DFT results

| Formula | Symmetry | Method | Result |
|---|---|---|---|
| O2SbTi | No. 15 | r²SCAN+U+rVV10 | unit cell volume (160 atoms) 2587 Å³ |
| CFKO3Sr | No. 187 | CHGNet 0.3.0 (machine-learned potential) | unit cell volume 116.4 Å³; number of formula units Z 1 |
| Cs2Ge3MgSe8 | No. 19 | optB86b-vdW | unit cell volume 1723 Å³; number of atoms in the cell 56 |
| Br3CaCs | No. 63 | PET-OMat-S (machine-learned potential) | unit cell volume (20 atoms) 754.0 Å³ |